Computed values

CsCl-type LuZn, under biaxial strain of -2.4% in the (001) plane / r2SCAN meta-GGA (remark: doubtful) / ε$_{zz}$ (z normal to the (001) plane) 2.310 %
V$_{4}$CrFe (P4/mmm, no. 123), under biaxial strain of +1% in the (001) plane / r2SCAN meta-GGA / ε$_{zz}$ (z normal to the (001) plane) -0.734 %